Computed values

| crystal | space group | case | method | remark | result |
|---|---|---|---|---|---|
| strontium aluminum antimonide Sr3AlSb3 | No. 64 | aluminum-site cobalt, growth conditions giving the lowest defect formation energy | r2SCAN+rVV10 with HSE06 band edges | - | defect formation energy ΔHD,q (q = +2, EF = EV) 1.61 eV; defect formation energy ΔHD,q (q = +1, EF = EV) 1.41 eV; defect formation energy ΔHD,q (q = 0, EF = EV) 1.42 eV; defect formation energy ΔHD,q (q = -1, EF = EV) 1.81 eV; defect formation energy ΔHD,q (q = -2, EF = EV) 2.98 eV |
| cubic scandium fluoride | - | scandium-site zirconium, growth conditions giving the lowest defect formation energy | r2SCAN with HSE06 band edges | - | defect formation energy ΔHD,q (q = +1, EF = EV) -6.78 eV; defect formation energy ΔHD,q (q = 0, EF = EV) 0.90 eV |
| pyrite-type CdS2 | - | sulfur-site arsenic, growth conditions giving the lowest defect formation energy | r2SCAN with HSE06 band edges | further charges may be stable | defect formation energy ΔHD,q (q = -1, EF = EV) 2.20 eV |
| Sr6SeS5 | No. 12 | sulfur-site fluorine, 4h site at (0, 0.17, 0.5), under the most favorable growth conditions for the defect | r2SCAN+rVV10 with HSE06 band edges | - | defect formation energy ΔHD,q (q = +1, EF = EV) -2.08 eV; defect formation energy ΔHD,q (q = 0, EF = EV) 1.16 eV; defect formation energy ΔHD,q (q = -1, EF = EV) 4.89 eV |
| strontium calcium oxide Sr2CaO3 | No. 164 | interstitial hydrogen, growth conditions giving the lowest defect formation energy | r2SCAN with HSE06 band edges | - | defect formation energy ΔHD,q (q = +1, EF = EV) -1.44 eV; defect formation energy ΔHD,q (q = -1, EF = EV) 5.51 eV |
| Cu3VTe3S | No. 160 | copper antisite on the vanadium site, growth conditions giving the lowest defect formation energy | r2SCAN with HSE06 band edges | - | defect formation energy ΔHD,q (q = -3, EF = EV) 3.75 eV; defect formation energy ΔHD,q (q = -4, EF = EV) 5.18 eV |
| strontium vanadium nitride Sr2VN3 | No. 15 | strontium self-interstitial, growth conditions giving the lowest defect formation energy | r2SCAN with HSE06 band edges | further charges may be stable | defect formation energy ΔHD,q (q = +2, EF = EV) -0.42 eV |
| Cu2HgSiSe4 | Pmn21 | Li on Hg's site, in the growth that favours it most | r2SCAN with HSE06 band edges | - | defect formation energy ΔHD,q (q = 0, EF = EV) 0.60 eV; defect formation energy ΔHD,q (q = -1, EF = EV) 0.64 eV |
| Ag2CdSnSe3S | No. 8 | selenium-site fluorine, 4b position, fractional coordinates 0.12, 0.24, 0.74, optimal growth conditions for forming the defect | r2SCAN+rVV10 with HSE06 band edges | further charges may be stable | defect formation energy ΔHD,q (q = +1, EF = EV) 0.69 eV; defect formation energy ΔHD,q (q = -1, EF = EV) 2.21 eV |
| calcium gold oxide CaAu2O4 | No. 88 | oxygen-site nitrogen, host decomposition products as atomic reservoirs | r2SCAN with HSE06 band edges | - | defect formation energy ΔHD,q (q = +1, EF = EV) 3.21 eV; defect formation energy ΔHD,q (q = 0, EF = EV) 3.71 eV; defect formation energy ΔHD,q (q = -1, EF = EV) 6.27 eV |
| V2O3(SeO4)2 | C2/c | Ti on V's site, in equilibrium with the phases into which the crystal would decompose | r2SCAN with HSE06 band edges | further charges may be stable | defect formation energy ΔHD,q (q = +3, EF = EV) -2.46 eV; defect formation energy ΔHD,q (q = +2, EF = EV) -2.38 eV; defect formation energy ΔHD,q (q = +1, EF = EV) -0.53 eV; defect formation energy ΔHD,q (q = 0, EF = EV) 1.53 eV; defect formation energy ΔHD,q (q = -1, EF = EV) 3.43 eV |
| ordered AgIn0.5Al0.5Te2 | No. 82 | indium-site tin, growth conditions giving the lowest defect formation energy | r2SCAN+rVV10 with HSE06 band edges | - | defect formation energy ΔHD,q (q = +1, EF = EV) -0.07 eV; defect formation energy ΔHD,q (q = 0, EF = EV) 0.82 eV; defect formation energy ΔHD,q (q = -1, EF = EV) 2.09 eV |